r²SCAN+U gives CdPaPuO6 in P42nm, no. 102 a site moments (Pu) of 2.78 μB.